rocksalt cadmium telluride in Fm-3m, #225; PET-OMat-S (machine-learned potential); volume of the conventional unit cell: 230.9 Å³; number of formula units Z: 4
Zr48CrSi15 in P1; r²SCAN; unit cell volume (64 atoms): 1327 Å³
cubic double perovskite Ba2ScTaO6; r²SCAN; unit cell volume (40 atoms): 561.1 Å³
hexagonal diamond silicon in P63/mmc, #194; CAM-B3LYP; cell volume: 80.32 Å³; number of atoms in the cell: 4
K1 Li2 O24 Si8 Ti4 in P-1, #2; r²SCAN; cell volume V (Z = 2): 932.9 Å³
Ga2 In2 Se3 Te1 in P3m1, #156; PBE+D3(BJ); volume of the unit cell (8 atoms): 224.9 Å³
inverse spinel iron orthotitanate in Imma, #74; revPBE+D3 (remark: D3 may have made this false); cell volume V (28 atoms): 296.8 Å³; volume per atom: 10.60 Å³
Nb4 O5 S5 in P-1, #2; GGA-PBEsol; volume of the unit cell: 316.0 Å³; number of formula units Z: 1; volume per atom: 22.57 Å³
Si3 Sn1 in C2/m, #12; GFN1-xTB (tight binding); volume of the unit cell: 382.4 Å³; number of atoms in the cell: 16
beta-gallium(II) sulfide; r2SCAN+D3(BJ); conventional cell volume: 172.0 Å³; number of formula units Z: 4
magnesium tetraphosphide (MgP4) in P21/c, #14; HSE; unit cell volume: 195.0 Å³; number of formula units Z: 2
Fe2 Li2 P1 Sb1 in P4mm, #99; GGA-PBEsol; conventional cell volume: 89.97 Å³; number of atoms in the cell: 6; volume per atom: 15.00 Å³